DFT results

## HfSnSi$_2$O$_7$ (C2, #5), Si antisite on the Hf site
r²SCAN with HSE06 band edges results
remark: further charges may be stable
0–0 transition energy for electron capture starting from charge state +1: 2.65 eV
lattice reorganization energy λ (e⁻ capture, initial q = +1): 1.30 eV
mean phonon energy ħω for electron capture at q = +1: 63 meV
classical barrier for nonradiative electron capture in the +1 charge state: 0.35 eV
emission peak energy for radiative electron capture in charge state +1: 1.35 eV
emission FWHM at 300 K for electron capture in charge state +1: 0.74 eV

## Bi$_2$ZnZrO$_6$ (R3, #146), substitutional Cr on the Zr site
r²SCAN with HSE06 band edges results
0–0 transition energy for electron capture starting from charge state 0: 2.48 eV
lattice reorganization energy λ (e⁻ capture, initial q = 0): 1.01 eV
mean phonon energy ħω for electron capture at q = 0: 66 meV
lower limit on the Huang–Rhys factor for electron capture by a center of charge 0: 15.3
classical barrier for nonradiative electron capture in the 0 charge state: 0.54 eV
emission peak energy for radiative electron capture in charge state 0: 1.47 eV

## Li3SbO4 (P2/c), O vacancy, site 4g at 0.26 0.14 0.02
r²SCAN with HSE06 band edges results
remark: further charges may be stable
0–0 transition energy for electron capture starting from charge state +1: 2.73 eV
lattice reorganization energy λ (e⁻ capture, initial q = +1): 1.37 eV
mean phonon energy ħω for electron capture at q = +1: 61 meV
lower limit on the Huang–Rhys factor for electron capture by a center of charge +1: 22.6
classical barrier for nonradiative electron capture in the +1 charge state: 0.34 eV
emission peak energy for radiative electron capture in charge state +1: 1.36 eV

## dibarium trisilicate (P2$_1$/c, #14), substitutional K on the Ba site, on the 4e position, fractional coordinates 0.08, 0.23, 0.11
r²SCAN with HSE06 band edges results
remark: further charges may be stable
0–0 transition energy for electron capture starting from charge state 0: 4.49 eV
lattice reorganization energy λ (e⁻ capture, initial q = 0): 1.36 eV
mean phonon energy ħω for electron capture at q = 0: 66 meV
lower limit on the Huang–Rhys factor for electron capture by a center of charge 0: 20.6
classical barrier for nonradiative electron capture in the 0 charge state: 1.80 eV
emission peak energy for radiative electron capture in charge state 0: 3.13 eV